Q: What does MACE-MPA-0+D3(BJ) (machine-learned potential) give for Al1 Lu1 O3 (R3c) (remark: doubtful)?
A: The unit cell volume (hexagonal axes, Z = 6) is 293.2 Å³.

Q: What does r2SCAN+U give for Co1 O4 Rh2 (Imma)?
A: The unit cell volume (Z = 4) is 310.5 Å³ and the volume per atom is 11.09 Å³.